DFT results

1. YGeTaO6 (space group P312), -1% biaxial strain in the (0001) plane: r2SCAN meta-GGA median optical transition energy 9.596 eV, total energy per atom referenced to zero strain 2.969 meV/atom, average of the two in-plane principal stresses (tension taken as positive) -3.671 GPa